According to r2SCAN meta-GGA, monoclinic Al₃C₃Nb₄Zr₂ (space group C2/c) has an elastic stiffness C46 of -0.1 GPa.
According to r2SCAN meta-GGA, LaSeS (space group P21/c) has an elastic stiffness C11 of 146 GPa, an elastic stiffness C12 of 45.4 GPa, an elastic stiffness C13 of 37.2 GPa, an elastic stiffness C22 of 111 GPa, an elastic stiffness C23 of 46.0 GPa and an elastic stiffness C33 of 121 GPa.
At the r2SCAN meta-GGA level, hexagonal Al₃CoGe₂Sc₃ (space group P6̄2m) shows an elastic stiffness C11 of 209 GPa, an elastic stiffness C12 of 51.5 GPa, an elastic stiffness C13 of 64.2 GPa, an elastic stiffness C33 of 211 GPa and an elastic stiffness C44 of 107 GPa.
According to r²SCAN+rVV10, monoclinic AlCrTe₄ (space group P2/m) has an elastic stiffness C44 of 21.4 GPa, an elastic stiffness C55 of 4.6 GPa, an elastic stiffness C66 of 2.4 GPa, an elastic stiffness C15 of 0.2 GPa, an elastic stiffness C25 of 0.8 GPa and an elastic stiffness C35 of -10.2 GPa.